| crystal | symmetry | method | remark | result |
|---|---|---|---|---|
| S2Sn2Ta | R-3m | vdW-DF-cx | - | volume of the conventional unit cell (hexagonal axes) 650.4 Å³; number of atoms in the cell 30 |
| InLaRh2 | Fm-3m | PBE | - | unit cell volume 320.5 Å³; number of atoms in the cell 16 |
| NiPt2Ru3 | C2/m | r2SCAN+rVV10 | - | cell volume V 162.4 Å³; number of atoms in the cell 12; volume per atom 13.54 Å³ |
| Se | Pm-3m | r2SCAN+D3(BJ) | - | cell volume (1 atom) 21.87 Å³ |
| Hf2PdPt | Pmn2_1 | r²SCAN | - | cell volume (Z = 2) 148.4 Å³; volume per atom 18.55 Å³ |
| AgGa2 | P4/mmm | r²SCAN | - | cell volume V (3 atoms) 53.79 Å³ |
| CN2Ti3 | Immm | PET-OMat-S (machine-learned potential) | - | conventional cell volume (Z = 2) 117.7 Å³ |
| CSi4Sn3 | Cm | LDA | - | unit cell volume (16 atoms) 315.9 Å³ |
| Y3LuN2Bi2 | Imma | MACE-MPA-0 (machine-learned potential) | - | volume of the conventional unit cell 737.5 Å³; number of atoms in the cell 32 |
| Cu3Ni2 | C2/m | MACE-MPA-0 (machine-learned potential) | - | volume of the conventional unit cell (Z = 2) 115.1 Å³ |
| chalcopyrite As2MgSi | - | PBEsol | - | unit cell volume 374.4 Å³; number of formula units Z 4 |
| ScAl3N4 | Pm-3m | MACE-MPA-0+D3(BJ) (machine-learned potential) | - | cell volume V 73.59 Å³; number of formula units Z 1 |
| F5KTe | Pbcm | r²SCAN | - | conventional cell volume 485.0 Å³; number of atoms in the cell 28 |
| HfIr6V | Fm-3m | r²SCAN | - | cell volume (Z = 4) 467.5 Å³ |
| Br3SrTl | Cmcm | rev-vdW-DF2 | - | cell volume 701.8 Å³; number of atoms in the cell 20 |
| CuP3Ti2 | P-4m2 | SG4 | - | cell volume V (6 atoms) 83.68 Å³ |
| HfTi3O8 | Cmmm | PET-OMat-S (machine-learned potential) | - | unit cell volume 268.5 Å³; number of formula units Z 2 |
| Mg2PtSi | P63/mmc | r²SCAN | - | volume of the conventional unit cell 134.8 Å³; number of atoms in the cell 8; volume per atom 16.85 Å³ |
| CdCoF4 | P4/mmm | LDA | - | unit cell volume 65.72 Å³; number of formula units Z 1; volume per atom 10.95 Å³ |
| A15 GeNb3 | Pm-3n | HSE06 | - | unit cell volume (8 atoms) 135.0 Å³ |
| La2Ir3PtAs4 | P-4m2 | r²SCAN | - | volume of the conventional unit cell (Z = 1) 190.0 Å³ |
| Mo2PdSe3Te3 | R3 | rVV10 | doubtful | unit cell volume (hexagonal axes) 667.1 Å³; number of formula units Z 3 |
| BiGaO3 | Pcca | r²SCAN | - | unit-cell volume (Z = 4) 279.2 Å³; volume per atom 13.96 Å³ |
| NaLi3Nb4O12 | R3 | PBE | - | unit cell volume (hexagonal axes) 714.7 Å³; number of formula units Z 3 |
| NbPd2Si4Zr | Pm | r²SCAN | - | cell volume V (8 atoms) 127.6 Å³ |
| SnTi2 | P-62m | LDA | - | unit cell volume (Z = 2) 106.3 Å³ |
| CdPb3Se4 | P4/mmm | PBEsol | - | unit-cell volume (8 atoms) 216.2 Å³ |
| LaPt3Si | I4mm | r²SCAN | - | volume of the unit cell (10 atoms) 186.3 Å³ |
| Na2O6SeSi | R3 | PET-OMat-S (machine-learned potential) | - | volume of the unit cell (hexagonal axes) 330.6 Å³; number of atoms in the cell 30 |
| AsAuI | P-1 | r2SCAN+rVV10 | - | unit cell volume 181.1 Å³; number of formula units Z 2 |
| Bi4Co2O9 | P1 | r²SCAN | - | volume of the conventional unit cell 702.0 Å³; number of atoms in the cell 45; volume per atom 15.60 Å³ |
| Ni2RuGe | Fm-3m | PBE | - | cell volume V 200.5 Å³; number of atoms in the cell 16 |